Simulation summary

Cs3Bi2Br9 (space group P-3m1), Mg on Bi's site by r²SCAN+rVV10 with HSE06 band edges (remark: further charges may be stable) => charge-state transition level (0/−) referenced to the VBM 1.18 eV, charge-state transition level (0/−) under the CBM 1.96 eV
Mg3Nb2O8 (space group Cmce), Cl_O defect, on the 8f position with (x, y, z) = (0, 0.0, 0.24) by r²SCAN with HSE06 band edges (remark: further charges may be stable) => charge-state transition level (+/0) referenced to the VBM 4.75 eV
In3S6Y (space group P2_1/m), In_i defect by HSE06 (remark: further charges may be stable) => charge-state transition level (+/0) referenced to the VBM 1.98 eV, charge-state transition level (+/0) under the CBM 0.00 eV
chalcopyrite BeGeN2, Va_Ge defect by HSE06 => charge-state transition level (3−/4−) referenced to the VBM 3.67 eV, charge-state transition level (3−/4−) under the CBM 0.79 eV
MgSeTeZn (space group R3m), Cr_Mg defect by HSE06 => charge-state transition level (0/−) referenced to the VBM 1.58 eV, charge-state transition level (0/−) under the CBM 0.95 eV
As4Cd2Si (space group Pnma), Te_As defect, 4c (0.1, 0.25, 0.96) by DD-RSH-CAM (remark: further charges may be stable) => charge-state transition level (+/0) referenced to the VBM 0.76 eV, charge-state transition level (+/0) under the CBM 0.02 eV
non-crystalline Si–N–O (40 at.% Si, 40 at.% N and 20 at.% O), Te_Si defect, mean of the individual site values by HSE06 (remark: this method failed its lab check in oxides; a learned potential made the glass; the carrier often lies away from the defect) => charge-state transition level (+/0) referenced to the VBM 0.40 eV, charge-state transition level (+/0) under the CBM 4.28 eV
AgCuSe4SnZn (space group I-4), Al_Zn defect by HSE06 => charge-state transition level (+/0) referenced to the VBM 0.79 eV, charge-state transition level (+/0) under the CBM 0.00 eV
orthorhombic KCu2NbSe4 (space group Ama2, no. 40), substitutional holmium on the copper site, 4b (0.25, 0.39, 0.25) by r²SCAN+rVV10 with HSE06 band edges (remark: further charges may be stable; 4f levels left out) => charge-state transition level (2+/+) referenced to the VBM 0.96 eV, charge-state transition level (2+/+) under the CBM 1.25 eV, charge-state transition level (+/0) referenced to the VBM 1.50 eV, charge-state transition level (+/0) under the CBM 0.72 eV, charge-state transition level (0/−) referenced to the VBM 1.95 eV, charge-state transition level (0/−) under the CBM 0.26 eV
cubic Sc2O3 (space group Ia-3), Si on O's site by HSE06 (remark: further charges may be stable) => charge-state transition level (−/2−) referenced to the VBM 4.95 eV, charge-state transition level (−/2−) under the CBM 0.76 eV
Ca9CdO10 (space group C2/m), Li_Cd defect by r²SCAN with HSE06 band edges (remark: further charges may be stable) => charge-state transition level (0/−) referenced to the VBM 0.91 eV, charge-state transition level (0/−) under the CBM 4.18 eV
cubic STO, Cr_Sr defect by DD-RSH-CAM (remark: further charges may be stable; The perfect crystal gains by a distortion that a defect or a carrier set off in another calculation, so it is probably unstable at 0 K, and these numbers are for the undistorted form) => charge-state transition level (3+/+) referenced to the VBM 0.92 eV, charge-state transition level (3+/+) under the CBM 3.34 eV, charge-state transition level (+/0) referenced to the VBM 3.21 eV, charge-state transition level (+/0) under the CBM 1.05 eV
beta-silicon nitride, Hf_Si–C_Si by PBE0 (remark: some electrons of C_Si–Hf_Si(-4) may be the host's own; C_Si–Hf_Si(-4) may not be converged) => charge-state transition level (3−/4−) referenced to the VBM 5.76 eV
CuAu-I In0.5Al0.5As, Va_In defect by HSE06 => charge-state transition level (2−/3−) referenced to the VBM 1.17 eV, charge-state transition level (2−/3−) under the CBM 0.35 eV
Bi3O7Sb (space group P-1), N_O defect, Wyckoff site 2i, x = 0.09, y = 0.93, z = 0.27 by HSE06 => charge-state transition level (+/0) referenced to the VBM 0.62 eV, charge-state transition level (+/0) under the CBM 2.91 eV, charge-state transition level (0/−) referenced to the VBM 0.80 eV, charge-state transition level (0/−) under the CBM 2.73 eV
CN4Si2 (space group Aea2), B_C defect by HSE06 (remark: further charges may be stable) => charge-state transition level (0/−) referenced to the VBM 1.65 eV, charge-state transition level (0/−) under the CBM 4.15 eV
AgNO3 (silver(I) nitrate) (space group R3c), Ca_Ag defect by HSE06 (remark: further charges may be stable) => charge-state transition level (+/0) referenced to the VBM 2.87 eV, charge-state transition level (+/0) under the CBM 0.71 eV
LaO12Y7 (space group C2/c), Ni_Y defect, on the 8f position with (x, y, z) = (0.22, 0.25, 0.72) by HSE06 => charge-state transition level (2+/0) referenced to the VBM 1.10 eV, charge-state transition level (2+/0) under the CBM 4.47 eV, charge-state transition level (0/−) referenced to the VBM 1.35 eV, charge-state transition level (0/−) under the CBM 4.22 eV, charge-state transition level (−/2−) referenced to the VBM 4.13 eV, charge-state transition level (−/2−) under the CBM 1.44 eV
Al2O5Sr2 (space group Ima2), N_O defect, 8c (0.14, 0.05, 0.49) by HSE06 => charge-state transition level (+/0) referenced to the VBM 0.62 eV, charge-state transition level (+/0) under the CBM 3.95 eV, charge-state transition level (0/−) referenced to the VBM 1.88 eV, charge-state transition level (0/−) under the CBM 2.69 eV
rutile SnO2 (space group P42/mnm), Al on Sn's site by r²SCAN with HSE06 band edges (remark: further charges may be stable) => charge-state transition level (0/−) referenced to the VBM 1.11 eV, charge-state transition level (0/−) under the CBM 1.73 eV
BO2SeY (space group Cmc2_1), Va_B defect by r²SCAN with HSE06 band edges (remark: further charges may be stable) => charge-state transition level (+/−) referenced to the VBM 0.72 eV, charge-state transition level (+/−) under the CBM 2.56 eV, charge-state transition level (−/3−) referenced to the VBM 1.93 eV, charge-state transition level (−/3−) under the CBM 1.35 eV
BBiS4Sn (space group P2_1), Va_Bi defect by HSE06 => charge-state transition level (−/3−) referenced to the VBM 1.07 eV, charge-state transition level (−/3−) under the CBM 0.98 eV
Be2O10P3Rb (space group C2/c), Va_O defect, on the 8f position with (x, y, z) = (0.2, 0.12, 0.6) by HSE06 (remark: further charges may be stable) => charge-state transition level (2+/0) referenced to the VBM 2.34 eV, charge-state transition level (2+/0) under the CBM 5.26 eV
SnS2 (space group Fd-3m), Nb on Sn's site by HSE06 (remark: further charges may be stable) => charge-state transition level (+/0) referenced to the VBM 1.27 eV, charge-state transition level (+/0) under the CBM 0.81 eV, charge-state transition level (0/−) referenced to the VBM 1.66 eV, charge-state transition level (0/−) under the CBM 0.42 eV
gamma-tellurium dioxide, Nb_Te defect by HSE06 => charge-state transition level (+/−) referenced to the VBM 2.57 eV, charge-state transition level (+/−) under the CBM 1.67 eV
orthorhombic perovskite yttrium scandate, H_i defect by DD-RSH-CAM (remark: further charges may be stable) => charge-state transition level (+/−) referenced to the VBM 4.91 eV, charge-state transition level (+/−) under the CBM 2.82 eV
Pb4Zr3TiO12 (PZT 75/25) (space group P1), Gd_Pb defect, at (0, 0, 0), Wyckoff 1a by r²SCAN with HSE06 band edges (remark: further charges may be stable; 4f levels left out) => charge-state transition level (+/0) referenced to the VBM 3.21 eV, charge-state transition level (+/0) under the CBM 0.76 eV
Ag2HgGeTe2S2 (space group C2), interstitial H by r²SCAN+rVV10 with HSE06 band edges => charge-state transition level (+/0) referenced to the VBM 0.85 eV, charge-state transition level (+/0) under the CBM 0.01 eV
α-quartz SiO2 (space group P3221), interstitial H next to interstitial H by HSE06 (remark: H_i–H_i(+2) is lower with its parts further apart) => charge-state transition level (2+/0) referenced to the VBM 2.70 eV, charge-state transition level (2+/0) under the CBM 5.08 eV
ordered Mg0.5Zn0.5Te (space group I-42d), F_Te defect by HSE06 => charge-state transition level (+/−) referenced to the VBM 1.81 eV, charge-state transition level (+/−) under the CBM 0.98 eV
Al2Cs3Sb3 (space group P2_1/m), C_Sb defect, at (0.32, 0.25, 0.46) on a 2e lattice site by r²SCAN+rVV10 with HSE06 band edges (remark: further charges may be stable) => charge-state transition level (+/−) referenced to the VBM 0.45 eV, charge-state transition level (+/−) under the CBM 0.81 eV
W3Te2Se4 (space group P-6m2), Te on W's site, site 1a at 0 0 0 by DD-RSH-CAM (remark: further charges may be stable) => charge-state transition level (2+/+) referenced to the VBM 0.23 eV, charge-state transition level (2+/+) under the CBM 0.89 eV, charge-state transition level (+/0) referenced to the VBM 0.52 eV, charge-state transition level (+/0) under the CBM 0.61 eV, charge-state transition level (0/−) referenced to the VBM 0.89 eV, charge-state transition level (0/−) under the CBM 0.24 eV